First-principles data

| Formula | Space group | Functional | Result |
|---|---|---|---|
| Ca(SCN)2 (calcium thiocyanate) | C2/c, #15 | r2SCAN meta-GGA | field gradient Vzz (N) -3.52 ×10²¹ V/m²; field gradient's asymmetry (N) 0.50; quadrupole coupling size (N) 1.74 MHz; highest NQR line (N) 1.52 MHz; field gradient Vzz (S) 20.9 ×10²¹ V/m²; field gradient's asymmetry (S) 0.10 |
| Ca2Pd5SnGe2 | P4/mbm, #127 | r2SCAN meta-GGA | field gradient Vzz (Ca) -2.69 ×10²¹ V/m²; field gradient's asymmetry (Ca) 0.72; quadrupole coupling size (Ca) 2.65 MHz; highest NQR line (Ca) 0.537 MHz; field gradient Vzz (Sn) 4.98 ×10²¹ V/m²; field gradient's asymmetry (Sn) 0.00 |
| BiInGeO5 | C2/c | r2SCAN meta-GGA | field gradient Vzz (Bi) -65.2 ×10²¹ V/m²; field gradient's asymmetry (Bi) 0.66; quadrupole coupling size (Bi) 666 MHz; highest NQR line (Bi) 107 MHz; field gradient Vzz (In) -19.0 ×10²¹ V/m²; field gradient's asymmetry (In) 0.86 |
| YRuRh2B | P4/mmm, #123 | r2SCAN meta-GGA | field gradient Vzz (Y) 0.54 ×10²¹ V/m²; field gradient's asymmetry (Y) 0.00; field gradient Vzz (Ru) -9.08 ×10²¹ V/m²; field gradient's asymmetry (Ru) 0.00; quadrupole coupling size (Ru) 101 MHz; highest NQR line (Ru) 30.3 MHz |